At the r2SCAN level, SrMgAu$_2$ (R$\bar{3}$m, rhombohedral) shows a ΔE$_{hull}$ of 17 meV atom⁻¹, a cohesive energy of the solid of 3.30 eV atom⁻¹, a density of states at the Fermi level of 0.41 per eV per atom, a bare linear specific-heat coefficient γ$_b$ of 3.88 mJ/(mol K²), a theoretical density of 8.47 g/cm^3 and a spin-orbit-corrected formation energy per atom of -0.712 eV atom⁻¹.
According to r2SCAN, TaV$_2$Pt (P4$_2$/mmc, tetragonal) has a ΔE$_{hull}$ of 38 meV atom⁻¹, a cohesive energy of the solid of 6.19 eV atom⁻¹, a density of states at the Fermi level of 0.84 per eV per atom, a bare linear specific-heat coefficient γ$_b$ of 7.88 mJ/(mol K²), a theoretical density of 13.04 g/cm^3 and a spin-orbit-corrected formation energy per atom of -0.454 eV atom⁻¹.
At the r2SCAN level, Na$_3$RhPu$_3$S$_8$ (R$\bar{3}$m, rhombohedral) shows a ΔE$_{hull}$ of 48 meV atom⁻¹, a cohesive energy of the solid of 4.42 eV atom⁻¹, a density of states at the Fermi level of 0.50 per eV per atom, a bare linear specific-heat coefficient γ$_b$ of 17.7 mJ/(mol K²), a theoretical density of 5.43 g/cm^3 and a spin-orbit-corrected formation energy per atom of -1.613 eV atom⁻¹.
At the r2SCAN level, MgPd6As2 (C2/m) shows a ΔE$_{hull}$ of 110 meV atom⁻¹, a cohesive energy of the solid of 3.94 eV atom⁻¹, a density of states at the Fermi level of 0.43 per eV per atom, a bare linear specific-heat coefficient γ$_b$ of 9.18 mJ/(mol K²) and a theoretical density of 9.76 g/cm^3.
According to r2SCAN, Cu$_2$PtGa (F$\bar{4}$3m, cubic) has a ΔE$_{hull}$ of 43 meV atom⁻¹, a cohesive energy of the solid of 4.39 eV atom⁻¹, a density of states at the Fermi level of 0.31 per eV per atom, a bare linear specific-heat coefficient γ$_b$ of 2.92 mJ/(mol K²), a theoretical density of 12.32 g/cm^3 and a spin-orbit-corrected formation energy per atom of -0.297 eV atom⁻¹.
According to r2SCAN, Ba4Cu3O6Se (Im-3m) has a ΔE$_{hull}$ of 9 meV atom⁻¹, a cohesive energy of the solid of 4.75 eV atom⁻¹, a density of states at the Fermi level of 0.16 per eV per atom, a bare linear specific-heat coefficient γ$_b$ of 5.2 mJ/(mol K²) and a theoretical density of 6.29 g/cm^3.
At the r2SCAN level, Mg$_2$Pd$_4$Al$_3$ (C2/m, monoclinic) shows a ΔE$_{hull}$ of 59 meV atom⁻¹, a cohesive energy of the solid of 4.15 eV atom⁻¹, a density of states at the Fermi level of 0.32 per eV per atom, a bare linear specific-heat coefficient γ$_b$ of 6.93 mJ/(mol K²) and a theoretical density of 6.60 g/cm^3.
At the r2SCAN level, BaAg$_3$In$_4$ (P4/mmm, tetragonal) shows a ΔE$_{hull}$ of 62 meV atom⁻¹, a cohesive energy of the solid of 2.79 eV atom⁻¹, a density of states at the Fermi level of 0.44 per eV per atom, a bare linear specific-heat coefficient γ$_b$ of 8.24 mJ/(mol K²) and a theoretical density of 7.41 g/cm^3.
At the r2SCAN level, ScNi6Ge6 (Immm) shows a ΔE$_{hull}$ of 39 meV atom⁻¹, a cohesive energy of the solid of 4.61 eV atom⁻¹, a density of states at the Fermi level of 0.30 per eV per atom, a bare linear specific-heat coefficient γ$_b$ of 9.1 mJ/(mol K²) and a theoretical density of 8.04 g/cm^3. As measured, ScNi6Ge6 (P6/mmm) has a density of 7.72 g/cm³.
According to r2SCAN, NbIr$_4$Al$_5$ (P4/mmm, tetragonal) has a ΔE$_{hull}$ of 28 meV atom⁻¹, a cohesive energy of the solid of 6.20 eV atom⁻¹, a density of states at the Fermi level of 0.20 per eV per atom, a bare linear specific-heat coefficient γ$_b$ of 4.7 mJ/(mol K²), a theoretical density of 11.78 g/cm^3 and a spin-orbit-corrected formation energy per atom of -0.886 eV atom⁻¹.
According to r2SCAN, La$_5$Si$_2$C$_2$ (Pbam, orthorhombic) has a ΔE$_{hull}$ of 0.0 meV atom⁻¹, a cohesive energy of the solid of 5.46 eV atom⁻¹, a density of states at the Fermi level of 0.16 per eV per atom, a bare linear specific-heat coefficient γ$_b$ of 3.33 mJ/(mol K²) and a theoretical density of 5.62 g/cm^3.
According to r2SCAN, La$_{12}$Ni$_6$Ge (Im$\bar{3}$, cubic) has a ΔE$_{hull}$ of 26 meV atom⁻¹, a cohesive energy of the solid of 4.44 eV atom⁻¹, a density of states at the Fermi level of 1.06 per eV per atom, a bare linear specific-heat coefficient γ$_b$ of 47.5 mJ/(mol K²) and a theoretical density of 6.64 g/cm^3.
According to r2SCAN, Ta6NbIr (Cmmm) has a ΔE$_{hull}$ of 40 meV atom⁻¹, a cohesive energy of the solid of 7.90 eV atom⁻¹, a density of states at the Fermi level of 0.94 per eV per atom, a bare linear specific-heat coefficient γ$_b$ of 17.68 mJ/(mol K²), a theoretical density of 16.42 g/cm^3 and a spin-orbit-corrected formation energy per atom of -0.245 eV atom⁻¹.
At the r2SCAN level, ThAg5 (F-43m) shows a ΔE$_{hull}$ of 20 meV atom⁻¹, a cohesive energy of the solid of 3.47 eV atom⁻¹, a density of states at the Fermi level of 0.62 per eV per atom, a bare linear specific-heat coefficient γ$_b$ of 8.76 mJ/(mol K²), a theoretical density of 10.67 g/cm^3 and a spin-orbit-corrected formation energy per atom of -0.091 eV atom⁻¹.
According to r2SCAN, Y8InAl2 (Immm) has a ΔE$_{hull}$ of 93 meV atom⁻¹, a cohesive energy of the solid of 4.10 eV atom⁻¹, a density of states at the Fermi level of 0.73 per eV per atom, a bare linear specific-heat coefficient γ$_b$ of 18.9 mJ/(mol K²) and a theoretical density of 4.65 g/cm^3.
According to r2SCAN, Ce$_2$Ni$_7$P$_4$ (Pmn2$_1$, orthorhombic) has a ΔE$_{hull}$ of 1 meV atom⁻¹, a cohesive energy of the solid of 5.05 eV atom⁻¹, a density of states at the Fermi level of 0.87 per eV per atom, a bare linear specific-heat coefficient γ$_b$ of 26.6 mJ/(mol K²) and a theoretical density of 7.65 g/cm^3.
At the r2SCAN level, Sr2PtAgZn6 (C2/m) shows a ΔE$_{hull}$ of 90 meV atom⁻¹, a cohesive energy of the solid of 2.41 eV atom⁻¹, a density of states at the Fermi level of 0.48 per eV per atom, a bare linear specific-heat coefficient γ$_b$ of 11.3 mJ/(mol K²), a theoretical density of 6.80 g/cm^3 and a spin-orbit-corrected formation energy per atom of -0.307 eV atom⁻¹.
At the r2SCAN level, BaSr$_2$Ca$_2$ (P4/mbm, tetragonal) shows a ΔE$_{hull}$ of 57 meV atom⁻¹, a cohesive energy of the solid of 1.91 eV atom⁻¹, a density of states at the Fermi level of 0.96 per eV per atom, a bare linear specific-heat coefficient γ$_b$ of 11.30 mJ/(mol K²) and a theoretical density of 2.40 g/cm^3.
At the r2SCAN level, Ti$_3$ZnAl$_2$ (Cmmm, orthorhombic) shows a ΔE$_{hull}$ of 0.0 meV atom⁻¹, a cohesive energy of the solid of 4.17 eV atom⁻¹, a density of states at the Fermi level of 0.32 per eV per atom, a bare linear specific-heat coefficient γ$_b$ of 4.56 mJ/(mol K²) and a theoretical density of 4.55 g/cm^3.
At the r2SCAN level, Sc$_3$Ir$_7$Si$_4$ (C2/m, monoclinic) shows a ΔE$_{hull}$ of 0.0 meV atom⁻¹, a cohesive energy of the solid of 6.80 eV atom⁻¹, a density of states at the Fermi level of 0.31 per eV per atom, a bare linear specific-heat coefficient γ$_b$ of 10.2 mJ/(mol K²), a theoretical density of 12.41 g/cm^3 and a spin-orbit-corrected formation energy per atom of -1.030 eV atom⁻¹.
At the r2SCAN level, Sc$_2$Mg$_3$In (Fmmm, orthorhombic) shows a ΔE$_{hull}$ of 58 meV atom⁻¹, a cohesive energy of the solid of 2.78 eV atom⁻¹, a density of states at the Fermi level of 0.69 per eV per atom, a bare linear specific-heat coefficient γ$_b$ of 9.78 mJ/(mol K²) and a theoretical density of 3.37 g/cm^3.
At the r2SCAN level, La$_{11}$Ir$_4$In$_9$ (Cmmm, orthorhombic) shows a ΔE$_{hull}$ of 0.0 meV atom⁻¹, a cohesive energy of the solid of 4.64 eV atom⁻¹, a density of states at the Fermi level of 0.67 per eV per atom, a bare linear specific-heat coefficient γ$_b$ of 37.9 mJ/(mol K²), a theoretical density of 8.25 g/cm^3 and a spin-orbit-corrected formation energy per atom of -0.742 eV atom⁻¹.
At the r2SCAN level, MgIr2In (Fm-3m) shows a ΔE$_{hull}$ of 15 meV atom⁻¹, a cohesive energy of the solid of 4.92 eV atom⁻¹, a density of states at the Fermi level of 0.26 per eV per atom, a bare linear specific-heat coefficient γ$_b$ of 2.48 mJ/(mol K²), a theoretical density of 13.81 g/cm^3 and a spin-orbit-corrected formation energy per atom of -0.298 eV atom⁻¹.
According to r2SCAN, CaAsP (Pm, monoclinic) has a ΔE$_{hull}$ of 84 meV atom⁻¹, a cohesive energy of the solid of 3.62 eV atom⁻¹, a density of states at the Fermi level of 0.011 per eV per atom, a bare linear specific-heat coefficient γ$_b$ of 0.09 mJ/(mol K²) and a theoretical density of 3.71 g/cm^3.